Simulation summary

HfO2 in Pca21, #29, Sr(Hf)–F(O) complex by HSE (remark: the host may rearrange around F_O–Sr_Hf(+1)) -> binding energy Eb for (F(O)–Sr(Hf))^1+ formed from F(O)^1+ + Sr(Hf)^0 (positive if bound) 0.55 eV